HISS predicts that PtRhV₂ (space group P4/mmm) has a volume of the unit cell (Z = 1) of 53.56 Å³ and a volume per atom of 13.39 Å³.

GFN1-xTB (tight binding) predicts that CSi (space group P3m1) has a conventional cell volume (Z = 3) of 69.24 Å³.

PET-OMat (a learned potential that was trained on PBE), at its own relaxed structure and not DFT's gives ZrIr (space group Pm-3m) a cell volume V (Z = 1) of 36.12 Å³.

r2SCANh predicts that AlIn₃N₄ (space group Cm) has a conventional cell volume of 224.8 Å³, a number of formula units Z of 2 and a volume per atom of 14.05 Å³.

r²SCAN gives As₂CdSr₂ (space group Cmc2₁) a conventional cell volume of 580.0 Å³, a number of formula units Z of 4 and a volume per atom of 29.00 Å³.

GGA-PBEsol predicts that BiCu₂In (space group Pmmn) has a unit cell volume of 155.4 Å³ and a number of atoms in the cell of 8.

r²SCAN predicts that GeSi₆Sn (space group Amm2) has a volume of the unit cell of 352.7 Å³, a number of formula units Z of 2 and a volume per atom of 22.04 Å³.

LDA predicts that MnNi (space group R-3m) has a cell volume (hexagonal axes, Z = 6) of 120.3 Å³.

HSE predicts that V2In2N (space group R-3m) has a unit cell volume (hexagonal axes, Z = 3) of 233.7 Å³.

r2SCAN+rVV10 gives BiLi₃Mg₂O₆ (space group C2/m) a cell volume (24 atoms) of 235.9 Å³.

r2SCAN+U+rVV10 predicts that AgCl₅CoK (space group C2/c) has a unit cell volume (Z = 4) of 825.6 Å³.

r²SCAN predicts that As₂₄Ga₁₆Ge₃Zn₅ (space group P2) has a volume of the conventional unit cell (Z = 1) of 1086 Å³.

HSE gives Al₃OS₂Y₉ (space group P-3m1) a unit-cell volume of 369.7 Å³, a number of atoms in the cell of 15 and a volume per atom of 24.65 Å³.

GGA-PBEsol predicts that WRu3 (space group Pm-3m) has a volume of the conventional unit cell of 55.66 Å³, a number of formula units Z of 1 and a volume per atom of 13.91 Å³.

r²SCAN gives Mg4Hf3VN8 (space group R-3m) a volume of the unit cell (hexagonal axes) of 517.0 Å³, a number of atoms in the cell of 48 and a volume per atom of 10.77 Å³.

LDA gives Ge₂In₂STe₄ (space group Cm) a unit cell volume (18 atoms) of 485.5 Å³.

GGA-PBEsol gives As₂CsK₂RbZn (space group R3m) a conventional cell volume (hexagonal axes) of 817.8 Å³ and a number of formula units Z of 3.

r2SCAN+D4 gives AsBi₃Se₃Te₃ (space group P3m1) a cell volume (Z = 1) of 310.5 Å³.

HSE gives BRu₂ (space group Pnnm) a cell volume V (Z = 2) of 69.30 Å³.

PET-OMAD-S (machine-learned potential) predicts that BiInPd₃Sn (space group R3) has a unit cell volume (hexagonal axes, Z = 3) of 359.8 Å³.

r2SCAN+rVV10 predicts that GaKTe₂ (space group Fdd2) has a unit cell volume of 1138 Å³, a number of atoms in the cell of 32 and a volume per atom of 35.57 Å³.

PET-OMAD-S+D3(BJ) (machine-learned potential) predicts that Hg₆Mg₄S₃Se₂Te₅ (space group C2) has a conventional cell volume of 1137 Å³, a number of formula units Z of 2 and a volume per atom of 28.43 Å³.

MACE-MPA-0 (machine-learned potential) gives AlCu₂Rh (space group P4/mmm) a cell volume V of 51.80 Å³, a number of formula units Z of 1 and a volume per atom of 12.95 Å³.

r2SCAN+rVV10 gives Fe₃PdPt₂ (space group Cmmm) a cell volume of 164.0 Å³ and a number of atoms in the cell of 12.

GGA-PBEsol predicts that In2SbSe (space group P4/mmm) has a volume of the unit cell of 103.6 Å³, a number of atoms in the cell of 4 and a volume per atom of 25.90 Å³.

SevenNet-0 (machine-learned potential) predicts that Ba2HfOS3 (space group Immm) has a volume of the unit cell of 342.1 Å³ and a number of atoms in the cell of 14.

r²SCAN gives FeNi (space group C2/m) a cell volume V of 89.84 Å³ and a number of atoms in the cell of 8.

GGA-PBEsol predicts that YFe2Si2 (space group I4/mmm) has a cell volume of 144.7 Å³, a number of formula units Z of 2 and a volume per atom of 14.47 Å³.

N12 gives Ga₆HfMg (space group P4/mmm) a volume of the unit cell (Z = 1) of 133.3 Å³.

r²SCAN gives BiMg2O2(AsO4) (space group Cmcm) a unit cell volume (Z = 4) of 523.2 Å³.

PET-OMAD-S (machine-learned potential) gives Sb₂ZnZr (space group R3m) a cell volume V (hexagonal axes, 12 atoms) of 367.1 Å³.

r2SCAN+U gives FeMnO₆Sb (space group P4₂nm) a unit cell volume (Z = 2) of 188.5 Å³ and a volume per atom of 10.47 Å³.